Crystal	Symmetry	System	Method	Remark	Result
orthorhombic ScNbO4	Pnc2	N substitutional on O, growth environment most conducive to this defect, lattice site 4c (0.34, 0.74, 0.57)	r2SCAN with HSE06 band edges	further charges may be stable	formation energy with Fermi level at valence band top (charge +3) -2.89 eV; formation energy with Fermi level at valence band top (charge +2) -0.80 eV; formation energy with Fermi level at valence band top (charge +1) 1.31 eV; formation energy with Fermi level at valence band top (charge 0) 2.81 eV; formation energy with Fermi level at valence band top (charge -1) 4.50 eV
Cu2CdGeSeS3	Cm	Cd vacancy, in the growth that favours it most	r2SCAN with HSE06 band edges	further charges may be stable	formation energy with Fermi level at valence band top (charge 0) 1.91 eV; formation energy with Fermi level at valence band top (charge -2) 2.47 eV
cubic La2O3	-	O self-interstitial, at the chemical potential limit most favorable to the defect	r2SCAN with HSE06 band edges	-	formation energy with Fermi level at valence band top (charge +1) 1.09 eV; formation energy with Fermi level at valence band top (charge 0) 1.47 eV; formation energy with Fermi level at valence band top (charge -1) 3.26 eV; formation energy with Fermi level at valence band top (charge -2) 4.43 eV
monoclinic BaPd(PO4)2	C2/m	N substitutional on O, 8j site, fractional coordinates 0.01, 0.26, 0.31, in equilibrium with the competing phases the host would decompose into	r2SCAN with HSE06 band edges	-	formation energy with Fermi level at valence band top (charge +1) 4.61 eV; formation energy with Fermi level at valence band top (charge 0) 5.01 eV; formation energy with Fermi level at valence band top (charge -1) 7.45 eV
cubic Be2C	Fm-3m	Be vacancy, at the chemical potential limit most favorable to the defect	r2SCAN with HSE06 band edges	-	formation energy with Fermi level at valence band top (charge 0) 2.47 eV; formation energy with Fermi level at valence band top (charge -1) 2.52 eV; formation energy with Fermi level at valence band top (charge -2) 2.71 eV
monoclinic Ba3NF3	P21/m	K substitutional on Ba, 2e site (0.22, 0.25, 0.92), in equilibrium with the decomposition products of the host	r2SCAN with HSE06 band edges	further charges may be stable	formation energy with Fermi level at valence band top (charge -1) 2.03 eV
monoclinic Cu2GaAlSe2S2	C2	Mn substitutional on Cu, 2a site (0, 0, 0), most favorable growth conditions for the defect	r2SCAN with HSE06 band edges	-	formation energy with Fermi level at valence band top (charge -1) 4.21 eV; formation energy with Fermi level at valence band top (charge -2) 6.36 eV
monoclinic ZrO2	-	Co substitutional on Zr, at the chemical potential limit most favorable to the defect	r2SCAN with HSE06 band edges	-	formation energy with Fermi level at valence band top (charge 0) 2.78 eV; formation energy with Fermi level at valence band top (charge -1) 4.18 eV; formation energy with Fermi level at valence band top (charge -2) 6.55 eV